First-principles data

Calculations on GaZn$_{3}$Ba$_{2}$ [Cm] with DFT-r2SCAN yield a distance to the convex hull of 22 meV per atom, an atomisation energy per atom of 2.19 eV atom⁻¹, a density of states at the Fermi level of 0.45 per eV per atom, an unrenormalized Sommerfeld coefficient γ$_{0}$ of 6.36 mJ/(mol K²) and a ρ of 5.31 g/cc.
Calculations on Au$_{7}$Cu$_{3}$ [C2/m] with DFT-r2SCAN yield a distance to the convex hull of 19 meV per atom, an atomisation energy per atom of 3.59 eV atom⁻¹, a density of states at the Fermi level of 0.27 per eV per atom, an unrenormalized Sommerfeld coefficient γ$_{0}$ of 6.5 mJ/(mol K²), a ρ of 16.46 g/cc and a formation energy per atom including spin-orbit coupling of -0.035 eV atom⁻¹.
Calculations on Sc2Te3 [Immm] with r2SCAN+rVV10 yield a heat capacity at constant volume (50 K) of 52.0 J/(mol K), a heat capacity at constant volume (100 K) of 92.0 J/(mol K), a heat capacity at constant volume (200 K) of 114.5 J/(mol K), a heat capacity at constant volume (298 K) of 120.0 J/(mol K), a heat capacity at constant volume (600 K) of 123.5 J/(mol K) and a heat capacity at constant volume (1000 K) of 124.5 J/(mol K).
Calculations on TaTi$_{2}$Mg$_{3}$N$_{6}$ [C2/m] with DFT-r2SCAN yield a distance to the convex hull of 19 meV per atom, an atomisation energy per atom of 5.76 eV atom⁻¹, a density of states at the Fermi level of 0.21 per eV per atom, an unrenormalized Sommerfeld coefficient γ$_{0}$ of 6.0 mJ/(mol K²), a ρ of 6.00 g/cc and a formation energy per atom including spin-orbit coupling of -1.491 eV atom⁻¹.
With PBEsol+DMFT, we obtain for the (11-20) surface of V2ZnN [R-3m] (5.7 Å film) a Sommerfeld coefficient γ of 12.172 mJ/(mol K²).
Calculations on HfV2Ga4 [I4/mmm] with DFT-r2SCAN yield a phonon contribution to the entropy (T = 50 K) of 16.8 J/(mol K), a phonon contribution to the entropy (T = 100 K) of 65.1 J/(mol K), a phonon contribution to the entropy (T = 200 K) of 153.3 J/(mol K), a phonon contribution to the entropy (T = 298 K) of 215.6 J/(mol K), a phonon contribution to the entropy (T = 600 K) of 333.2 J/(mol K) and a phonon contribution to the entropy (T = 1000 K) of 421.4 J/(mol K).
Calculations on NiCo$_{3}$Nb$_{2}$Si$_{4}$ [P-4m2] with PBEsol+DMFT yield a Sommerfeld coefficient γ of 22.42 mJ/(mol K²).
With DFT-r2SCAN, we obtain for AgBF$_{4}$ [Pnma] a heat capacity at constant volume (50 K) of 44.4 J/(mol K), a heat capacity at constant volume (100 K) of 67.2 J/(mol K), a heat capacity at constant volume (200 K) of 92.4 J/(mol K), a heat capacity at constant volume (298 K) of 108.6 J/(mol K), a heat capacity at constant volume (600 K) of 133.2 J/(mol K) and a heat capacity at constant volume (1000 K) of 142.8 J/(mol K).
Calculations on Y5Si3 [P63/mcm] with DFT-r2SCAN yield a λ of 0.30, a share of the total EPC constant due to the three lowest-frequency phonon branches of 26 %, a superconducting transition temperature of 0.00 K, a T$_{c}$ (anisotropic) of 0.00 K, a γ (with electron-phonon mass enhancement) of 13 mJ/(K² mol of formula units) and a total DOS at the Fermi level (both spins) of 0.52 per eV per atom. Measurements on it find a Sommerfeld coefficient of 22.16 mJ/(mol K²) (low-temperature specific heat).
With PBEsol+DMFT, we obtain for the (111) surface plane of Sn$_{2}$Ti$_{6}$O [Fm-3m] (d$_{slab}$ = 14.3 Å) a Sommerfeld coefficient γ of 35.055 mJ/(mol K²).
With r2SCAN+rVV10, harmonic, at constant volume, we obtain for BaSnSb2 [I4/mcm] a r²SCAN-calculated harmonic lattice heat capacity C$_{v}$ at 298 K of 97.6 J/(mol K).
With PBEsol+DMFT, we obtain for the (110) surface of TiVZn4 [P4/mmm] (5.8 Å film) a Sommerfeld coefficient γ of 16.020 mJ/(mol K²).
With DFT-r2SCAN, we obtain for Au$_{2}$Pd$_{9}$Zr [P4/mmm] a distance to the convex hull of 15 meV per atom, an atomisation energy per atom of 4.47 eV atom⁻¹, a density of states at the Fermi level of 0.72 per eV per atom, an unrenormalized Sommerfeld coefficient γ$_{0}$ of 20.4 mJ/(mol K²), a ρ of 12.7 g/cc and a formation energy per atom including spin-orbit coupling of -0.350 eV atom⁻¹.
Calculations on PdRuP [F-43m] with DFT-r2SCAN yield a distance to the convex hull of 61 meV per atom, an atomisation energy per atom of 5.12 eV atom⁻¹, a density of states at the Fermi level of 0.37 per eV per atom, an unrenormalized Sommerfeld coefficient γ$_{0}$ of 2.64 mJ/(mol K²) and a ρ of 9.23 g/cc.
Calculations on OsSe2 [Pa-3] with DFT-r2SCAN yield a heat capacity at constant volume (50 K) of 12.3 J/(mol K), a heat capacity at constant volume (100 K) of 39.9 J/(mol K), a heat capacity at constant volume (200 K) of 62.7 J/(mol K), a heat capacity at constant volume (298 K) of 69.0 J/(mol K), a heat capacity at constant volume (600 K) of 73.2 J/(mol K) and a heat capacity at constant volume (1000 K) of 74.4 J/(mol K).
Calculations on Mo$_{2}$EuKO$_{8}$ [P-1] with DFT-r2SCAN yield a heat capacity at constant volume (50 K) of 52 J/(mol K), a heat capacity at constant volume (100 K) of 119 J/(mol K), a heat capacity at constant volume (200 K) of 191 J/(mol K), a heat capacity at constant volume (298 K) of 229 J/(mol K), a heat capacity at constant volume (600 K) of 275 J/(mol K) and a heat capacity at constant volume (1000 K) of 289 J/(mol K).
With DFT-r2SCAN, we obtain for β-KSiH$_{3}$ a phonon contribution to the entropy (T = 50 K) of 11.5 J/(mol K), a phonon contribution to the entropy (T = 100 K) of 34.5 J/(mol K), a phonon contribution to the entropy (T = 200 K) of 69.5 J/(mol K), a phonon contribution to the entropy (T = 298 K) of 96.0 J/(mol K), a phonon contribution to the entropy (T = 600 K) of 153.5 J/(mol K) and a phonon contribution to the entropy (T = 1000 K) of 205.5 J/(mol K).
Calculations on the (100) surface of LaTiPt2Zn [I-4m2] (8.1 Å film) with PBEsol+DMFT yield a Sommerfeld coefficient γ of 16.725 mJ/(mol K²).
Calculations on Fe3Pd2Pt [Cmmm] with DFT-r2SCAN yield a distance to the convex hull of 9 meV per atom, an atomisation energy per atom of 4.84 eV atom⁻¹, a density of states at the Fermi level of 0.60 per eV per atom, an unrenormalized Sommerfeld coefficient γ$_{0}$ of 8.52 mJ/(mol K²), a ρ of 11.57 g/cc and a formation energy per atom including spin-orbit coupling of -0.192 eV atom⁻¹.
Calculations on Ti$_{3}$O [P312] with DFT-r2SCAN yield a heat capacity at constant volume (50 K) of 7.6 J/(mol K), a heat capacity at constant volume (100 K) of 34.0 J/(mol K), a heat capacity at constant volume (200 K) of 69.6 J/(mol K), a heat capacity at constant volume (298 K) of 83.6 J/(mol K), a heat capacity at constant volume (600 K) of 95.2 J/(mol K) and a heat capacity at constant volume (1000 K) of 98.0 J/(mol K).
Calculations on Pd$_{4}$Ba$_{4}$Si$_{3}$ [C2/c] with DFT-r2SCAN yield a distance to the convex hull of 78 meV per atom, an atomisation energy per atom of 4.19 eV atom⁻¹, a density of states at the Fermi level of 0.38 per eV per atom, an unrenormalized Sommerfeld coefficient γ$_{0}$ of 9.8 mJ/(mol K²) and a ρ of 6.08 g/cc.
With DFT-r2SCAN, we obtain for Mg4CuGa [I422] a distance to the convex hull of 24 meV per atom, an atomisation energy per atom of 2.38 eV atom⁻¹, a density of states at the Fermi level of 0.37 per eV per atom, an unrenormalized Sommerfeld coefficient γ$_{0}$ of 5.22 mJ/(mol K²) and a ρ of 3.38 g/cc.
Calculations on SnAlV$_{6}$ [Pm-3] with PBEsol+DMFT yield a Sommerfeld coefficient γ of 58.960 mJ/(mol K²).
Calculations on Th$_{4}$AsSe$_{2}$S [P2/m] with r2SCAN+rVV10 yield a distance to the convex hull of 6 meV per atom, an atomisation energy per atom of 6.42 eV atom⁻¹, a density of states at the Fermi level of 0.59 per eV per atom, an unrenormalized Sommerfeld coefficient γ$_{0}$ of 11.12 mJ/(mol K²), a ρ of 9.69 g/cc and a formation energy per atom including spin-orbit coupling of -1.786 eV atom⁻¹.
Calculations on FeAl [Imma] (at 2 GPa) with PBEsol+DMFT yield a Sommerfeld coefficient γ of 22.68 mJ/(mol K²).
With DFT-r2SCAN, we obtain for GaCo$_{4}$Fe$_{3}$ [P4/mmm] a distance to the convex hull of 0.0 meV per atom, an atomisation energy per atom of 4.71 eV atom⁻¹, a density of states at the Fermi level of 0.17 per eV per atom, an unrenormalized Sommerfeld coefficient γ$_{0}$ of 3.20 mJ/(mol K²) and a ρ of 8.56 g/cc.
Calculations on AuFeSb$_{4}$ [P2/m] (-3% (001) biaxial strain) with PBEsol+DMFT yield a Sommerfeld coefficient γ of 7.884 mJ/(mol K²).
With DFT-PBEsol, we obtain for Cd$_{2}$ZnSeTe$_{2}$ [P3m1] a lowest zone-center optical phonon frequency (negative if imaginary) of 26.54 cm^-1, a linear CTE α$_{avg}$ (300 K) of 6.409 ×10⁻⁶ K⁻¹, an average Grüneisen parameter at 300 K of 0.649, an isobaric heat capacity at 300 K of 145.86 J/(mol K) and a S(298.15 K) of 270.72 J/(mol K).
Calculations on CoU2O6 [P321] with r2SCAN+U yield a heat capacity at constant volume (50 K) of 31.5 J/(mol K), a heat capacity at constant volume (100 K) of 83.7 J/(mol K), a heat capacity at constant volume (200 K) of 154.8 J/(mol K), a heat capacity at constant volume (298 K) of 185.4 J/(mol K), a heat capacity at constant volume (600 K) of 213.3 J/(mol K) and a heat capacity at constant volume (1000 K) of 220.5 J/(mol K).
Calculations on Bi$_{2}$Ca$_{2}$RbCs [P4mm] with r2SCAN+rVV10 yield a heat capacity at constant volume (50 K) of 91.8 J/(mol K), a heat capacity at constant volume (100 K) of 126.0 J/(mol K), a heat capacity at constant volume (200 K) of 142.8 J/(mol K), a heat capacity at constant volume (298 K) of 146.4 J/(mol K), a heat capacity at constant volume (600 K) of 148.8 J/(mol K) and a heat capacity at constant volume (1000 K) of 149.4 J/(mol K).
Calculations on Ag6ZnSi [P-6m2] with r2SCAN, quasi-harmonic to first order, at constant pressure, with the electrons' part, if any yield a C$_{p}$(300 K) from r2SCAN of 210.4 J/(mol K).
With DFT-r2SCAN, we obtain for GaInZn$_{2}$Sr [Imm2] a distance to the convex hull of 40 meV per atom, an atomisation energy per atom of 2.38 eV atom⁻¹, a density of states at the Fermi level of 0.32 per eV per atom, an unrenormalized Sommerfeld coefficient γ$_{0}$ of 3.75 mJ/(mol K²) and a ρ of 6.12 g/cc.